DFT results

AuFr5H4 (space group Immm, orthorhombic); r²SCAN+rVV10; nearest neighbours (Fr–H): 3.14 Å; nearest neighbours (Fr–Au): 3.36 Å
LaYInGa (space group P4mm); r2SCAN meta-GGA; shear modulus: 27.9 GPa; Young's modulus: 72.3 GPa; Poisson ratio: 0.30; density: 6.42 g/cm³; hydrostatic bulk modulus: 59.0 GPa; universal anisotropy index: 2.0
HgSn2Cd2Te5 (space group P1, triclinic); r2SCAN meta-GGA; volume: 29.6 Å³ per atom
Bi2Au2Ba (space group P21/m, monoclinic), constrained to the BaAu2Sb2 lattice; r2SCAN meta-GGA; lowest optical phonon at the zone centre (negative if imaginary): 30.97 cm⁻¹
Zr3NiIr2Zn3 (space group P-62m); r2SCAN meta-GGA; unscreened plasma energy of free electrons: 3.87 eV; least unscreened plasma energy over polarisations: 2.99 eV; lowest plasmon: 15.06 eV; sunlight absorbed by an opaque piece: 39 %; daylight through a 10 nm film: 18 %; width of hyperbolic range: 0.00 eV
HfGd2O5 (space group C2/c, monoclinic); r2SCAN meta-GGA; mean Bader charge (Gd): 2.14 e; mean Bader charge (Hf): 2.71 e; mean Bader charge (O): -1.40 e
MgCdSn2As4 (space group I-4); HSE06 hybrid DFT; calculated least direct gap: 0.78 eV
AuNbTi (space group P4/nmm, tetragonal), 8 GPa; SevenNet-l3i5 (machine-learned potential); lowest optical phonon at the zone centre (negative if imaginary): 73.39 cm⁻¹
TaNbWMo (space group F-43m), +1.5% uniaxial strain along [001]; HSE06 hybrid DFT; density of states within about 0.2 eV of the Fermi level: 0.589 states/eV per atom; mean Fermi velocity: 7.869 10⁵ m/s; energy relative to the unstrained cell: 2.290 meV/atom; uniaxial stress, positive in tension: 3.198 GPa
CoAgCuBr4 (space group I-4, tetragonal), uniaxial strain ∥ [110]: +3%, transverse dimensions constant; HSE06 hybrid DFT (remark: without LO-TO splitting); highest zone-center phonon: 229 cm⁻¹
Cmcm HfSi2(010) on P4/nmm SnO(001); r²SCAN+rVV10; shortest distance across: 2.87 Å; interface dipole: -0.14 eV
SmAuSn (space group P63mc); r2SCAN meta-GGA (remark: only rough, in a semimetal); ratio of the second-greatest to the greatest of the three principal plasma energies: 1
In3Co2Zr3 (space group P-62m, hexagonal); r2SCAN meta-GGA; magnetic moment: 0.00 μB per atom
a-O45.45Si36.36N18.18, Cl_{O} defect, site-averaged, electron reservoir at the VBM and atomic reservoirs of Cl2 and O2 molecules; HSE06 hybrid DFT (remark: this method failed its lab check in oxides; a learned potential made the glass; HSE06 spreads holes too much in silica; the carrier often lies away from the defect); formation energy (charge 0): 5.18 eV; formation energy (charge -1): 7.72 eV
BaTlClF4 (space group C2/m, monoclinic); r²SCAN shifted to the HSE06 gap; onset of direct absorption at 1 per μm: 4.62 eV; calculated onset above band gap: 0.12 eV; onset of direct absorption at 10 per μm: 5.43 eV; direct absorption at 589 nm: 0.00 per μm; efficiency of an ideal solar cell 0.5 μm thick by direct absorption: 0.0 %
TlCuMnTe2Se (space group P21/m); r²SCAN+rVV10; sizes of spin moments (with spin-orbit coupling, Mn): 3.75 μB; sizes of spin moments (with spin-orbit coupling, Te): 0.11 μB; net spin moment (with spin-orbit coupling): 3.40 μB per formula unit
Lu3As2Se (space group Immm, orthorhombic), spin-orbit: if heavy; the Boltzmann equation for a metal (r²SCAN, scaled by Ziman's formula, with PBEsol's spin-orbit correction); phonon-limited resistivity at 77 K by Ziman's formula in r2SCAN, with any correction for spin-orbit coupling: 2.74 μΩ cm
Sn3C (space group P-3m1, trigonal); HSE06 hybrid DFT; calculated band gap: 0.00 eV
Rh2BaSi2 (space group I4/mmm, tetragonal); r2SCAN meta-GGA; interband ε2 (3 eV): 10; interband ε2 (5 eV): 5.2
TaTlSe3 (space group Pnma, orthorhombic); r²SCAN+rVV10; shear modulus: 17.1 GPa; Young's modulus: 44.4 GPa; Poisson ratio: 0.29; density: 8.05 g/cm³; hydrostatic bulk modulus: 34.4 GPa; universal anisotropy index: 1.7
Hg3CdS4 (space group P-43m, cubic), constrained to the MgHg3S4 lattice; DFT (PBEsol); lowest optical phonon at the zone centre (negative if imaginary): 19.23 cm⁻¹
Au3RhMn4 (space group I4/mmm, tetragonal); r2SCAN meta-GGA (remark: not the ground state; doubtful: it relaxed to a cell whose proportions differ from the given one's by over 8%); density of states within about 0.2 eV of the Fermi level: 0.389 states/eV per atom; spin polarisation near the Fermi level: -17.26 %; shear modulus (Hill average): 33.65 GPa; Young's modulus (Hill average): 93.02 GPa; elastic constant C11: 157.0 GPa; elastic constant C12: 104.5 GPa
a-Zr50Ta10Si5N35 (at.%); r2SCAN meta-GGA (remark: a learned potential made the glass); harmonic heat capacity (500 K): 0.333 J/(g K); harmonic heat capacity (600 K): 0.340 J/(g K)
HfIn2F6 (space group P-3m1, trigonal); r²SCAN+rVV10; quadrupole coupling size (Hf): 276 MHz; highest NQR line (Hf): 59.2 MHz; field gradient Vzz (F): 4.83 ×10²¹ V/m²; field gradient's asymmetry (F): 0.24
ScGeMoO6 (space group P42nm, tetragonal), 600 K; r²SCAN+U; frequency below which heat is carried in 100 nm grains (50%): 115 cm-1; frequency below which heat is carried in 100 nm grains (90%): 293 cm-1
AlCrAc2O6 (space group P4/mmm, tetragonal); AM05 (remark: not the ground state); calculated band gap: 0.49 eV
VCaOS2 (space group C2/m, monoclinic); r2SCAN meta-GGA; hydrostatic bulk modulus: 89.9 GPa
IrAlYO6 (space group P-31c, trigonal); r2SCAN meta-GGA; field gradient Vzz (O): 7.21 ×10²¹ V/m²; field gradient's asymmetry (O): 0.05; quadrupole coupling size (O): 4.46 MHz; highest NQR line (O): 1.34 MHz
TaAg3Se3S (space group R3m, rhombohedral); HSE06 hybrid DFT; calculated least direct gap: 3.00 eV; calculated band gap with spin-orbit coupling: 2.47 eV; calculated least direct gap with spin-orbit coupling: 2.95 eV
In2HgS4 (space group Fd-3m, cubic); r2SCAN meta-GGA; bulk modulus: 72 GPa
wurtzite GaSb (space group P63mc, hexagonal); r²SCAN+rVV10 and r²SCAN; electron Frohlich coupling: 0.040; electron polaron binding: 1.2 meV; electron polaron mass: 0.12 m_e; hole Frohlich coupling: 0.055; hole polaron binding: 1.6 meV
In5PdCo4 (space group P4/mmm, tetragonal); r2SCAN meta-GGA; states at the Fermi level per eV per atom of its element (Pd 4d): 0.19; states at the Fermi level per eV per atom of its element (Co 3d): 0.74; states at the Fermi level per eV per atom of its element (In 5s): 0.026; states at the Fermi level per eV per atom of its element (In 5p): 0.16